[r²SCAN] Sr4YZn5 in P4/mmm: nearest neighbours (Zn–Zn) = 3.02 Å, nearest neighbours (Y–Zn) = 3.08 Å, nearest neighbours (Sr–Zn) = 3.32 Å
[r2SCAN+U] Mn8Ca6Sr2O21 in P1, no. 1: nearest neighbours (Mn–O) = 1.83 Å, nearest neighbours (Ca–O) = 2.24 Å, nearest neighbours (Sr–O) = 2.41 Å
[r²SCAN] Sr4Ti3O10 in I4/mmm: nearest neighbours (Ti–O) = 1.95 Å, nearest neighbours (Sr–O) = 2.49 Å
[r²SCAN] PdSrGeO5 in C2/c, no. 15: nearest neighbours (Ge–O) = 1.76 Å, nearest neighbours (Pd–O) = 1.96 Å, nearest neighbours (Sr–O) = 2.37 Å
[r²SCAN] Rb3Tl2PuO6 in C2/m: nearest neighbours (Pu–O) = 1.92 Å, nearest neighbours (Tl–O) = 2.56 Å, nearest neighbours (Rb–O) = 2.78 Å
[r2SCAN+rVV10] SnGa4Sb2Se in I-42m, no. 121: nearest neighbours (Ga–Se) = 2.57 Å, nearest neighbours (Ga–Sn) = 2.61 Å, nearest neighbours (Ga–Sb) = 2.63 Å
[r²SCAN] AgPd in Fd-3m, no. 227: nearest neighbours (Ag–Ag) = 2.82 Å, nearest neighbours (Pd–Pd) = 2.82 Å
[r2SCAN+rVV10] beta-K2SO4-type ZnRb2Br4: nearest neighbours (Zn–Br) = 2.39 Å, nearest neighbours (Rb–Br) = 3.40 Å
[r2SCAN+rVV10] PtGeSe3 in C2/m, no. 12: nearest neighbours (Ge–Se) = 2.37 Å, nearest neighbours (Pt–Se) = 2.44 Å
[r2SCAN+rVV10] Ga2BaBr6 in R3, no. 146: nearest neighbours (Ga–Br) = 2.39 Å, nearest neighbours (Ba–Br) = 3.25 Å
[r²SCAN] BiGdO4 in P2_1/c, no. 14: nearest neighbours (Bi–O) = 2.06 Å, nearest neighbours (Gd–O) = 2.27 Å
[r²SCAN] InHgAgF6 in P4_2nm, no. 102: nearest neighbours (In–F) = 2.08 Å, nearest neighbours (Hg–F) = 2.27 Å, nearest neighbours (Ag–F) = 2.36 Å
[r2SCAN+rVV10] Ba2SrSb2 in P4/mbm: nearest neighbours (Sr–Sb) = 3.43 Å, nearest neighbours (Ba–Ba) = 3.45 Å
[r²SCAN] Pd6MgAs4 in P-6m2, no. 187: nearest neighbours (Pd–As) = 2.43 Å, nearest neighbours (Mg–As) = 3.00 Å
[r2SCAN+rVV10] C4H6CdN8S2 in P2_1/c, no. 14: nearest neighbours (C–H) = 1.09 Å, nearest neighbours (N–N) = 1.29 Å, nearest neighbours (C–N) = 1.34 Å, nearest neighbours (C–S) = 1.72 Å, nearest neighbours (Cd–N) = 2.45 Å
[r²SCAN] AuIr2Ca6 in Immm, no. 71: nearest neighbours (Ir–Ir) = 2.56 Å, nearest neighbours (Ca–Ir) = 2.84 Å, nearest neighbours (Ir–Au) = 2.86 Å, nearest neighbours (Ca–Au) = 3.19 Å
[r2SCAN+U] Cr2YLaO8 in I-4m2, no. 119: nearest neighbours (Cr–O) = 1.69 Å, nearest neighbours (Y–O) = 2.36 Å, nearest neighbours (La–O) = 2.42 Å
[r²SCAN] MgCaGe in P-62m, no. 189: nearest neighbours (Mg–Ge) = 2.78 Å, nearest neighbours (Ca–Ge) = 3.09 Å
[r²SCAN] Sn4ZnNi15 in P4/mmm, no. 123: nearest neighbours (Ni–Ni) = 2.48 Å, nearest neighbours (Ni–Zn) = 2.48 Å, nearest neighbours (Ni–Sn) = 2.60 Å
[r²SCAN] AgGa8 in I4/mmm: nearest neighbours (Ag–Ga) = 2.90 Å, nearest neighbours (Ga–Ga) = 2.90 Å
[r2SCAN+rVV10] CoCe6Br10 in P-1, no. 2: nearest neighbours (Ce–Co) = 2.49 Å, nearest neighbours (Ce–Br) = 2.93 Å
[r2SCAN+U] NbEuCeSrO6 in P-1, no. 2: nearest neighbours (Nb–O) = 2.00 Å, nearest neighbours (Ce–O) = 2.35 Å, nearest neighbours (Eu–O) = 2.45 Å, nearest neighbours (Sr–O) = 2.48 Å
[r²SCAN] Ca5YAu6 in Immm: nearest neighbours (Y–Au) = 3.02 Å, nearest neighbours (Ca–Au) = 3.08 Å
[r²SCAN] Ca2Au9Bi in R-3m: nearest neighbours (Au–Au) = 2.76 Å, nearest neighbours (Ca–Au) = 3.13 Å, nearest neighbours (Au–Bi) = 3.26 Å
[r²SCAN] In5PdIr4 in P4/mmm, no. 123: nearest neighbours (Ir–In) = 2.79 Å, nearest neighbours (Pd–In) = 2.85 Å
[r²SCAN] Pd5FeSe in P4/mmm, no. 123: nearest neighbours (Pd–Se) = 2.57 Å, nearest neighbours (Fe–Pd) = 2.73 Å, nearest neighbours (Pd–Pd) = 2.73 Å
[r²SCAN] Cu(NO3)2 in Pmn21: nearest neighbours (N–O) = 1.21 Å, nearest neighbours (Cu–O) = 1.95 Å
[r2SCAN+rVV10] NpAc2Rb3S6 in C2/m, no. 12: nearest neighbours (Np–S) = 2.87 Å, nearest neighbours (Ac–S) = 2.99 Å, nearest neighbours (Rb–S) = 3.34 Å
[r2SCAN+U] NiCaSi4O10 in P2, no. 3: nearest neighbours (Si–O) = 1.59 Å, nearest neighbours (Ni–O) = 1.94 Å, nearest neighbours (Ca–O) = 2.33 Å
[r²SCAN] AlGa3O6 in P-1, no. 2: nearest neighbours (Ga–O) = 1.83 Å, nearest neighbours (Al–O) = 1.87 Å
[r2SCAN+rVV10] Pb6MoO12B2 in Cmcm, no. 63: nearest neighbours (B–O) = 1.37 Å, nearest neighbours (Mo–O) = 1.77 Å, nearest neighbours (Pb–O) = 2.18 Å
[r²SCAN] Ni3Cu2Ge in Cmmm: nearest neighbours (Ni–Ge) = 2.44 Å, nearest neighbours (Ni–Cu) = 2.46 Å